delafossite CuInO2 (R-3m, rhombohedral) | DFT (PBEsol) | volume of the unit cell (hexagonal axes) 164.2 Å³ | number of formula units Z 3 | volume per atom 13.69 Å³
orthorhombic Ag2SiTe3 (Cmc21, orthorhombic) | DFT (r2SCAN) | volume of the unit cell 730.5 Å³ | number of formula units Z 4